When La2YScO6 (space group P-6m2) is calculated with DFT (r2SCAN), the unit-cell volume (Z = 1) is 196.8 Å³.